Calculated properties

Crystal  Space group  Method  Result
Hf2V3Cu  R-3m, rhombohedral  DFT (r2SCAN)  volume of the conventional unit cell (hexagonal axes) 283.8 Å³; number of atoms in the cell 18; volume per atom 15.77 Å³
NbV2Au3  P4/mmm, tetragonal  MACE-MPA-0 (machine-learned potential)  conventional cell volume (Z = 1) 98.94 Å³
GeBiSbTe4  I-4m2, tetragonal  DFT (PBEsol)  unit cell volume 440.3 Å³; number of formula units Z 2
Sc6SnSiO2  Fm-3m  MACE-MPA-0 (machine-learned potential)  volume of the unit cell 695.5 Å³; number of formula units Z 4
Ba2HgO2Cl2  C2/m, monoclinic  DFT (r2SCAN)  cell volume (Z = 2) 348.5 Å³; volume per atom 24.89 Å³
PbHgTe2  C2/m  DFT (r2SCAN)  unit cell volume (Z = 4) 504.2 Å³
Ca2PdZn2  Immm, orthorhombic  DFT (r2SCAN)  unit-cell volume 217.9 Å³; number of atoms in the cell 10
Al3B3N4Sb2  Cm, monoclinic  PET-OMAD-S (machine-learned potential)  unit cell volume (24 atoms) 329.9 Å³
TaRu2Al  I-4m2, tetragonal  hybrid DFT (HSE06)  cell volume V (8 atoms) 116.0 Å³
ZrVO4  Pc, monoclinic  r2SCAN+rVV10  cell volume (12 atoms) 127.7 Å³
Cs2NbO3F  I4mm, tetragonal  SevenNet-0 (machine-learned potential)  unit cell volume (Z = 2) 275.9 Å³
TaWInC  P-6m2, hexagonal  hybrid DFT (HSE06)  conventional cell volume 120.4 Å³; number of atoms in the cell 8
Nb2Mo3  R-3m, rhombohedral  optB88-vdW  cell volume (hexagonal axes) 250.2 Å³; number of atoms in the cell 15
K2UTcO6  P-6m2, hexagonal  DFT (r2SCAN)  cell volume V 307.8 Å³; number of atoms in the cell 20
Rb2CsIrCl6  I4/m, tetragonal  rMS-RPBEl  cell volume V (20 atoms) 722.0 Å³; volume per atom 36.10 Å³
Ni3Sn4  C2/m, monoclinic  DFT (PBEsol)  unit cell volume 244.4 Å³; number of formula units Z 2; volume per atom 17.46 Å³